Computed values

crystal, space group, theory, bulk modulus B [GPa]
Li2Ta5NbO16, Pc, GGA-PBEsol, 113